At the DFT-r2SCAN level, Mo2Ca5N7 in P-1, triclinic shows a bulk modulus of 85 GPa.